crystal, space group, functional, remark, result
PdSO4, P42/m, r2SCAN, -, cell volume V 164.3 Å³; number of formula units Z 2
ZrMgO₃, I4/mcm, MACE-MPA-0 (machine-learned potential), -, cell volume V 259.3 Å³; number of formula units Z 4; volume per atom 12.97 Å³
Mo₁₉YO₅₉, P1, r2SCAN+U, -, cell volume V 1103 Å³; number of formula units Z 1; volume per atom 13.96 Å³
cubic MoC, -, r2SCAN, -, cell volume V (8 atoms) 82.88 Å³; volume per atom 10.36 Å³
LiB₂H₇, C2, r2SCAN, -, cell volume V (Z = 2) 180.4 Å³
VMoMn2Co12, Imm2, r2SCAN, "doubtful: the cells may be in different spin or electronic states, so their differences needn't come from the stated change", cell volume V (32 atoms) 363.7 Å³; volume per atom 11.36 Å³
UPdPt4, F-43m, SevenNet-l3i5 (machine-learned potential), -, cell volume V 421.3 Å³; number of formula units Z 4
NiPtY, P6̄2m, PET-OMat-S (machine-learned potential), -, cell volume V (9 atoms) 159.4 Å³
rutile SnO2, P42/mnm, PBEsol, -, cell volume V (6 atoms) 73.45 Å³
In5N2Sb3, Immm, r2SCAN, "doubtful: the cells may differ in a second way, such as a distortion that only some of them made, so their differences needn't come from the stated change", cell volume V 462.6 Å³; number of atoms in the cell 20; volume per atom 23.13 Å³
In₇AgBa₂, P4̄m2, r2SCAN+rVV10, -, cell volume V (10 atoms) 286.4 Å³
Be₂U₃, P6/mmm, r2SCAN, -, cell volume V (Z = 2) 153.0 Å³; volume per atom 15.30 Å³
InAlCu₄S₆, Cm, r2SCAN, -, cell volume V 454.8 Å³; number of formula units Z 2
hexagonal Y₂O₂S, P3̄m1, r2SCAN+rVV10, -, cell volume V (Z = 1) 81.50 Å³; volume per atom 16.30 Å³
rock-salt LaP, Fm-3m, LAK, -, cell volume V (8 atoms) 230.8 Å³; volume per atom 28.85 Å³
SnSSe, Pmc2₁, rev-vdW-DF2, -, cell volume V 296.6 Å³; number of atoms in the cell 12
SnSi2, I4/mmm, GFN1-xTB (tight binding), -, cell volume V 100.4 Å³; number of atoms in the cell 6; volume per atom 16.74 Å³
Pd₄TiHf, Cmmm, PBEsol, doubtful: it relaxed to a cell whose proportions differ from the given one's by over 8%, cell volume V 189.1 Å³; number of atoms in the cell 12; volume per atom 15.76 Å³
HgMgGe₂As₄, I4̄, r2SCAN+rVV10, -, cell volume V 394.7 Å³; number of atoms in the cell 16; volume per atom 24.67 Å³
Hf₂SiN₄, Pca2₁, r2SCAN+rVV10, -, cell volume V (56 atoms) 672.6 Å³
Fe₇Ca₃Si₆O₂₄, P1, r2SCAN+U, -, cell volume V (80 atoms) 846.4 Å³
AlAgPdHf, P4̄3m, MACE-MPA-0 (machine-learned potential), -, cell volume V (Z = 4) 277.1 Å³
BeCs₄Sb₂, R3̄m, LDA, -, "cell volume V (hexagonal axes, 21 atoms) 949.2 Å³"
Ni₁₂Li₂P₇, P6̄, r2SCAN, -, cell volume V (21 atoms) 243.0 Å³
PbBa₃O₄, Cmmm, MACE-MPA-0 (machine-learned potential), -, cell volume V (16 atoms) 335.9 Å³; volume per atom 20.99 Å³
Al₂TaW, Cmmm, r2SCAN, -, cell volume V (8 atoms) 127.1 Å³
Ba₂TlNaBr₆, R3, r2SCAN-L, -, cell volume V (hexagonal axes) 1183 Å³; number of atoms in the cell 30
La2Zn2BN3, Pmmn, r2SCAN, -, cell volume V 477.8 Å³; number of atoms in the cell 32; volume per atom 14.93 Å³
IrNiMg₂, Fm3̄m, revTPSS, -, cell volume V 227.0 Å³; number of formula units Z 4
SrSbIF₅, P2₁/c, r2SCAN+rVV10, -, cell volume V (64 atoms) 1247 Å³
Li4ZnTeO6, Fddd, HSE06, -, cell volume V (96 atoms) 877.4 Å³
In₃PtNa₃O₈, C2/m, r2SCAN, -, cell volume V 386.7 Å³; number of formula units Z 2